Simulation summary

| crystal | space group | method | splitting of the top two valence bands [eV] |
|---|---|---|---|
| zircon-type NbBO4 | - | r2SCAN | 0.39 |
| Rb3Tl2InCl6 | C2/m | r²SCAN+rVV10 | 0.69 |
| NaTl(SO4)2 | C2/m | r2SCAN | 0.12 |
| TaSbO4 | Pnna | r2SCAN | 0.00 |
| Na2InGaBr4 | P2/m | r²SCAN+rVV10 | 0.61 |
| BaCaHgSb2 | Cmc21 | r²SCAN+rVV10 | 0.02 |
| Ba3As2P4O16 | C2/c | r2SCAN | 0.00 |
| Sr6Bi2AsP | P21/c | r²SCAN+rVV10 | 0.00 |
| Ca5P3H | P63/mcm | r2SCAN | 1.39 |
| Ca3MoO6 | C2/m | r2SCAN | 0.00 |
| Al2SeSBr2 | Cm | r²SCAN+rVV10 | 0.06 |
| ordered Mg0.75Cd0.25S | P-43m | r2SCAN | 0.00 |
| CsPaP2 | R-3m | r²SCAN+rVV10 | 0.18 |
| C16H12N6Pd | P21/c | r²SCAN+rVV10 | 0.00 |
| Li8CuN3 | C2/m | r2SCAN | 0.01 |
| Y3(BO3)S3 | P-1 | r2SCAN | 0.20 |
| SrSiF6 | R-3 | r2SCAN | 0.00 |
| CsInSe2 | C2/c | r²SCAN+rVV10 | 0.00 |
| In2SnSe4 | P-42m | r²SCAN+rVV10 | 1.43 |
| Fr2LaAgBr6 | Fm-3m | r²SCAN+rVV10 | 0.00 |
| C16H14N2O4Pb | C2/c | r²SCAN+rVV10 | 0.27 |
| K4MgZnSn2 | C2/m | r2SCAN | 0.36 |
| RbLiTeI6 | P312 | r²SCAN+rVV10 | 0.00 |
| Na2BaPbCl6 | R3 | r²SCAN+rVV10 | 0.56 |